DFT results

InGa₇N₈ [Cm, no. 8], at T = 300 K | r2SCAN meta-GGA | lattice thermal conductivity (κl) along [100]: 90 W/m-K | κL along b: 98 W/m-K | lattice thermal conductivity along the c axis: 93 W/m-K
Rb4MgCdPb2 [C2/m], at 300 K | r2SCAN meta-GGA | phononic part of the thermal conductivity: 0.50 W/m-K | isotopically pure κph: 0.50 W/m-K | phonon thermal conductivity for a grain size of 100 nm: 0.42 W/m-K | phonon thermal diffusivity Dph: 0.53 mm²/s | constant-volume heat capacity: 0.94 MJ/(m³ K) | heat-capacity-weighted anharmonic phonon linewidth as a percentage of frequency: 3.6
AgMgPO₄ [I-4, no. 82], at T = 300 K | r2SCAN meta-GGA | lattice thermal conductivity (κl) along [100]: 2.1 W/m-K | κL along b: 2.1 W/m-K | lattice thermal conductivity along the c axis: 1.8 W/m-K
UP2S6 [P42/m], at 600 K | r2SCAN+rVV10 | lattice thermal conductivity (κl) along [100]: 0.99 W/m-K | κL along b: 0.99 W/m-K | lattice thermal conductivity along the c axis: 1.3 W/m-K
La2MnCuAs2O2 [P-4m2], at 600 K | r2SCAN meta-GGA (remark: metallic, and in good metals electrons carry most of the heat; the lattice part leaves out scattering by electrons, so may be too high) | lattice thermal conductivity (κl) along [100]: 3.7 W/m-K | κL along b: 3.7 W/m-K | lattice thermal conductivity along the c axis: 1.3 W/m-K
SrTi(BO₃)₂ [R-3, no. 148], at T = 600 K | r2SCAN meta-GGA | phononic part of the thermal conductivity: 3.0 W/m-K | isotopically pure κph: 3.0 W/m-K | phonon thermal conductivity for a grain size of 100 nm: 2.6 W/m-K | phonon thermal diffusivity Dph: 0.95 mm²/s | constant-volume heat capacity: 3.13 MJ/(m³ K) | heat-capacity-weighted anharmonic phonon linewidth as a percentage of frequency: 4.8
full-Heusler Fe2NbAl [Fm-3m], at 300 K | r2SCAN meta-GGA | phononic part of the thermal conductivity: 51 W/m-K | isotopically pure κph: 56 W/m-K | phonon thermal conductivity for a grain size of 100 nm: 28 W/m-K | phonon thermal diffusivity Dph: 18 mm²/s | constant-volume heat capacity: 2.85 MJ/(m³ K) | heat-capacity-weighted anharmonic phonon linewidth as a percentage of frequency: 0.19
Sr₂TcO₄ [I4/mmm, no. 139], at T = 600 K | r2SCAN meta-GGA | lattice thermal conductivity (κl) along [100]: 3.1 W/m-K | κL along b: 3.1 W/m-K | lattice thermal conductivity along the c axis: 2.7 W/m-K